Simulation summary

hexagonal Hf₂Zr₃Ge₃ [P6₃/mcm, no. 193] by r2SCAN => volume of the conventional unit cell 312.0 Å³, number of atoms in the cell 16, volume per atom 19.50 Å³